Calculated properties

Q: What does MS1 give for In<sub>4</sub>BP<sub>5</sub> (R3m, no. 160)?
A: The volume of the unit cell (hexagonal axes, 30 atoms) is 695.9 Å³.

Q: What does r2SCAN+rVV10 give for Be<sub>4</sub>TeSe<sub>3</sub> (I-42m, no. 121)?
A: The unit cell volume is 293.3 Å³ and the number of formula units Z is 2.